## CoSbS4 [C2/m, No. 12], fixed CoAsS4 cell
HSE06 results
calculated direct band gap: 1.845 eV

## LiVO2 [C2/m], at 600 K
r²SCAN+U results
median free path of the heat carriers: 4.6 nm
median vg (heat carriers): 4.3 km/s
median τph (heat carriers): 1.1 ps